Calculated properties

According to r2SCAN+rVV10, Mn7S10Sb2 (C2/m, #12) has a conventional cell volume of 736.1 Å³ and a number of formula units Z of 2.

At the r²SCAN level, Co2IrNb2Ru3 (Pmm2, #25) shows a volume of the unit cell (8 atoms) of 109.7 Å³.